Computed values

DFT-LDA predicts that TiNbMo2 (Fm-3m) has a minimum optical phonon frequency ω_min at the Γ point (imaginary modes negative) of 185.5 cm-1, a mean coefficient of linear thermal expansion at room temperature of 6.715 10⁻⁶/K, a Grüneisen coefficient at a temperature of 300 K of 1.721, a heat capacity at constant pressure (300 K) of 96.64 J/(mol K) and a S at 298.15 K of 120.60 J/(mol K).
r²SCAN predicts that Ti3Ge (Pm-3n) has an energy above the hull (EAH) of 62 meV/atom, a cohesive energy of 4.92 eV per atom, a total density of states (TDOS) at E_F of 1.05 per eV per atom, a bare Sommerfeld coefficient of 9.88 mJ/(mol K²) and a theoretical density of 5.60 g cm⁻³.